Calculated properties

Crystal	Space group	Functional	Result
BaCu4Zr	P6/mmm, #191	DFT (PBE)	unit cell volume 122.3 Å³; number of formula units Z 1; volume per atom 20.38 Å³
Lu4PtCd	F-43m	SevenNet-0 (machine-learned potential)	unit-cell volume 2405 Å³; number of formula units Z 16
Mg2ZnCl6	C2/m	DFT-LDA	conventional cell volume (18 atoms) 369.9 Å³
AgCu3In3	I4mm, #107	DFT (PBEsol)	unit-cell volume 237.4 Å³; number of atoms in the cell 14
full-Heusler Ru2SnTi	-	DFT (PBE)	unit cell volume 249.4 Å³; number of atoms in the cell 16; volume per atom 15.59 Å³
copper(I) fluoride (CuF)	F-43m, #216	PET-OMat (a learned potential that was trained on PBE), at its own relaxed structure and not DFT's	volume of the unit cell 114.2 Å³; number of formula units Z 4
Al3N2P	P3m1, #156	DFT-LDA	unit cell volume (6 atoms) 77.50 Å³
LuN3Zr2	P-3m1, #164	HSE06 hybrid DFT	unit cell volume (6 atoms) 73.80 Å³
Hf2S10SnZr2	P-3m1, #164	PET-OMAD-S+D3(BJ) (machine-learned potential)	unit cell volume (15 atoms) 307.5 Å³; volume per atom 20.50 Å³
IrMgRuSn	F-43m, #216	MS-B86bl	unit cell volume (16 atoms) 248.6 Å³
NaYGeO4	Pnma	r2SCAN meta-GGA	volume of the unit cell (28 atoms) 387.0 Å³
MgTe6Zn5	P-31m, #162	DFT-LDA	unit cell volume 277.4 Å³; number of atoms in the cell 12
sodium hexafluoroniobate (NaNbF6)	Fm-3m, #225	DFT (PBEsol)	unit cell volume (32 atoms) 589.9 Å³
AlAsB3P3	Pm, #6	r2SCAN meta-GGA	cell volume 114.6 Å³; number of formula units Z 1
AgNb6Pt	Pm-3, #200	r2SCAN meta-GGA	volume of the conventional unit cell 140.3 Å³; number of formula units Z 1
O5SSn	P-1, #2	HSE06 hybrid DFT	conventional cell volume (28 atoms) 355.9 Å³; volume per atom 12.71 Å³
Ca3OSi	Imma, #74	HSE06 hybrid DFT	cell volume (20 atoms) 418.2 Å³
Sn2GeSi7	Imm2	PET-OMAD-S (machine-learned potential)	conventional cell volume (20 atoms) 455.8 Å³
CuSnSb2	I-42d	r2SCAN meta-GGA	unit cell volume (16 atoms) 472.7 Å³
Al2Ru3Ta	Cmmm, #65	rev-vdW-DF2	unit cell volume 171.7 Å³; number of atoms in the cell 12; volume per atom 14.31 Å³
CoRuSi6Ti	Imm2, #44	DFT (PBEsol)	unit-cell volume 257.1 Å³; number of formula units Z 2; volume per atom 14.28 Å³
AcO6UY	P3m1, #156	r2SCAN meta-GGA	unit cell volume 127.1 Å³; number of formula units Z 1
Mg3Pt6Si2Zn	R3m, #160	r2SCAN meta-GGA	unit cell volume (hexagonal axes, 36 atoms) 571.1 Å³
Fr2GeOS2	C2/m, #12	r2SCAN+rVV10	volume of the unit cell 768.7 Å³; number of atoms in the cell 24; volume per atom 32.03 Å³